DFT results

Q: What does r2SCAN give for the Tb-Pd-Ga compound TbPdGa2 (Cmcm, No. 63)?
A: The volume of the conventional unit cell is 293.6 Å³ and the number of atoms in the cell is 16.

Q: What does r2SCAN give for the cerium cobalt iridium boride Ce4Co3Ir7B4 (R-3m, No. 166)?
A: The cell volume V (hexagonal axes, Z = 3) is 777.6 Å³.

Q: What does PBEsol+U give for LaCrCl5F (I4mm)?
A: The unit-cell volume is 469.5 Å³, the number of atoms in the cell is 16 and the volume per atom is 29.34 Å³.

Task: estimate the PET-OMat-S (machine-learned potential) result for CsLiBrCl (P4/nmm, No. 129).
Answer: cell volume V 259.1 Å³ and number of formula units Z 2

Task: estimate the PET-OMat-S (machine-learned potential) result for the scandium indium nitride Sc2InN3 (P4/nmm, No. 129).
Answer: volume of the unit cell 144.6 Å³ and number of formula units Z 2

Q: What does r2SCAN give for the calcium iridium nickel phosphide CaIrNiP2 (I-4m2, No. 119)?
A: The cell volume is 150.6 Å³ and the number of atoms in the cell is 10.

Task: estimate the PBEsol result for the ruthenium titanium tantalum oxide RuTiTaO6 (P42nm, No. 102).
Answer: unit cell volume 195.4 Å³ and number of atoms in the cell 18

Task: estimate the HSE06 result for NaFePb2O6 (R3).
Answer: unit cell volume (hexagonal axes) 397.8 Å³ and number of atoms in the cell 30

Task: estimate the PET-OMat-S (machine-learned potential) result for the palladium platinum nickel silicide Pd3PtNiSi5 (P4mm, No. 99).
Answer: unit cell volume 137.7 Å³ and number of atoms in the cell 10

Task: estimate the r2SCAN+rVV10 result for the Hf-Co-Bi compound HfCoBi (Pmma, No. 51).
Answer: unit cell volume (Z = 2) 131.3 Å³

Task: estimate the GFN1-xTB (tight binding) result for Ga2Al2BP5 (Cm, No. 8).
Answer: unit cell volume 395.5 Å³ and number of atoms in the cell 20

Task: estimate the r2SCAN+D3(BJ) result for ordered TiTaSe0.5S0.5 (Imma, No. 74).
Answer: unit cell volume (24 atoms) 420.0 Å³